First-principles data

## MgMnGa2 in P4/mmm
r2SCAN results
unscreened Drude ħω_p: 5.40 eV
minimum unscreened ħω_p over polarizations: 4.32 eV
energy of the lowest plasmon mode: 14.36 eV
localised surface plasmon Q factor (−ε_1/ε_2) for 633 nm light: 0.27
solar absorptance of an opaque sample: 33 %
luminous transmittance of a 10 nm thick film: 17 %

## Ag2CuTaTe4 in P-42m, temperature: 300
derived from AMSET without the carriers' screening of phonons (r²SCAN's bands fitted to HSE06's, with spin-orbit coupling), and from the phonons' Boltzmann equation (r²SCAN) results
n-type zT_max at 600 K with κ_lat extrapolated from 300 K: 0.63

## banalsite (Na2BaAl4Si4O16) in Iba2
r2SCAN results
conduction-band effective mass: 0.49 m₀

## Ti2Ta3Si4 in P21/c
r2SCAN results
resistivity × MFP, worst axis: 24.1 ×10⁻¹⁶ Ω m²